DFT results

According to MACE-MPA-0 (machine-learned potential), Li2TaNbO6 (space group R-3) has a unit cell volume (hexagonal axes) of 330.7 Å³ and a number of atoms in the cell of 30.
At the LDA level, tetragonal Sc-Pt-Mg compound Sc<sub>3</sub>Pt<sub>2</sub>Mg (space group P4/mmm) shows a volume of the unit cell of 109.2 Å³ and a number of atoms in the cell of 6.
At the r2SCAN+SOC level, Zr4RhCu (space group Cmmm) shows a cell volume V (12 atoms) of 231.5 Å³.
According to optB88-vdW, hcp Sc (space group P63/mmc) has a volume of the unit cell (2 atoms) of 48.25 Å³.
According to PBEsol, triclinic TiSnGeSiO<sub>8</sub> (space group P1) has a unit cell volume of 225.0 Å³ and a number of atoms in the cell of 12.
At the r2SCAN+rVV10 level, rhombohedral Lu-In-Sn compound Lu<sub>2</sub>In<sub>3</sub>Sn<sub>3</sub> (space group R-3m) shows a volume of the unit cell (hexagonal axes, Z = 3) of 578.6 Å³ and a volume per atom of 24.11 Å³.
According to HSE06, hexagonal Sc-Ru-Ga-Al compound Sc<sub>3</sub>RuGa<sub>2</sub>Al<sub>3</sub> (space group P-62m) has a cell volume V (Z = 1) of 158.7 Å³.
According to r2SCAN, pyrochlore Ca<sub>2</sub>Ir<sub>2</sub>O<sub>7</sub> has a cell volume V (88 atoms) of 1058 Å³ and a volume per atom of 12.02 Å³.
According to AM05, orthorhombic CrB<sub>4</sub> (chromium boride) (space group Immm) has a volume of the unit cell (Z = 2) of 72.50 Å³.
According to r2SCAN, Ba12La7LuTi8Nb8O60 (space group P3m1) has a unit cell volume (96 atoms) of 1287 Å³.
At the HSE06 level, monoclinic PbCO<sub>2</sub>Cl (space group C2/m) shows a unit cell volume of 346.1 Å³ and a number of atoms in the cell of 20.
According to r2SCAN, orthorhombic Sr<sub>3</sub>GaGe<sub>3</sub> (strontium gallium germanide) (space group Imm2) has a cell volume of 381.4 Å³ and a number of atoms in the cell of 14.
At the r2SCAN+D3(BJ) level, triclinic Zr<sub>4</sub>S<sub>2</sub>Te<sub>5</sub>Se (space group P1) shows a volume of the conventional unit cell of 344.0 Å³ and a number of formula units Z of 1.
According to PET-MAD-S 1.6+D3(BJ) (machine-learned potential), rhombohedral ScIn<sub>2</sub>AlN<sub>4</sub> (scandium indium aluminum nitride) (space group R3m) has a volume of the conventional unit cell (hexagonal axes) of 265.0 Å³, a number of atoms in the cell of 24 and a volume per atom of 11.04 Å³.
According to LDA, LiYTe2 (space group R-3m) has a volume of the conventional unit cell (hexagonal axes, Z = 3) of 318.3 Å³.
According to r2SCAN+rVV10, orthorhombic Sb<sub>2</sub>Te<sub>3</sub> (space group Pnma) has a unit cell volume (20 atoms) of 690.8 Å³.